{"formula": "La2TiO5", "sg": "No. 62", "case": "Cl_{O} center, Wyckoff position 4c at (0.26, 0.25, 0.38), growth conditions giving the defect its lowest formation energy", "xc": "r2SCAN with HSE06 band edges", "formation energy with Fermi level at valence band top (charge +1) [eV]": -2.39, "formation energy with Fermi level at valence band top (charge 0) [eV]": 1.70, "formation energy with Fermi level at valence band top (charge -1) [eV]": 5.96}
{"formula": "chalcopyrite copper gallium telluride", "sg": "No. 122", "case": "Vac_{Cu} center, in the growth limit that most favours this defect", "xc": "r2SCAN+rVV10 with HSE06 band edges", "formation energy with Fermi level at valence band top (charge 0) [eV]": 0.29, "formation energy with Fermi level at valence band top (charge -1) [eV]": 0.32}
{"formula": "Sc2In4O9", "sg": "No. 165", "case": "Sc_{i} center, in the growth limit that most favours this defect", "xc": "r2SCAN with HSE06 band edges", "remark": "further charges may be stable", "formation energy with Fermi level at valence band top (charge +3) [eV]": -5.48, "formation energy with Fermi level at valence band top (charge +2) [eV]": -2.24}
{"formula": "Ba2MgC6O6N6", "sg": "No. 148", "case": "S_{N} center, μi fixed by the host's decomposition phases", "xc": "r2SCAN with HSE06 band edges", "remark": "further charges may be stable", "formation energy with Fermi level at valence band top (charge 0) [eV]": 4.20, "formation energy with Fermi level at valence band top (charge -1) [eV]": 9.16}